Calculated properties

Compound  Space group  Theory  Result
ordered CdS0.5Te0.5  P3m1  Stillinger-Weber (force field)  cell volume V 116.5 Å³; number of atoms in the cell 4; volume per atom 29.13 Å³
Fe8Ge2B3  Pmmn  r²SCAN  unit cell volume (26 atoms) 269.9 Å³; volume per atom 10.38 Å³
In2PN  P4/mmm  GGA-PBE  cell volume V (Z = 1) 69.65 Å³; volume per atom 17.41 Å³
LiNbO3-type ZnSnO3  R3c  HSE  volume of the unit cell (hexagonal axes) 336.6 Å³; number of formula units Z 6
ordered Sr0.5Ca0.5PdP  Pmm2  HISS  cell volume V 125.7 Å³; number of atoms in the cell 6
ZnGaS2Cl  P2/m  DFT-LDA  unit cell volume (Z = 1) 95.75 Å³
Sc3Zn2Ga  P-3m1  DFT-LDA  volume of the conventional unit cell 104.2 Å³; number of formula units Z 1; volume per atom 17.36 Å³
wurtzite lithium iodide  -  GGA-PBEsol  cell volume 127.2 Å³; number of formula units Z 2
15R-zinc sulphide  -  MACE-MPA-0 (machine-learned potential)  unit cell volume (hexagonal axes, 30 atoms) 607.7 Å³; volume per atom 20.26 Å³
sodium copper arsenide (NaCu6As3)  Cm  r²SCAN  unit-cell volume (Z = 4) 684.8 Å³
LuY6SbSe7  F-43m  r²SCAN  cell volume (60 atoms) 1571 Å³
intermetallic Sc4AgNi2Hg  R-3m  HISS  volume of the conventional unit cell (hexagonal axes, 24 atoms) 439.8 Å³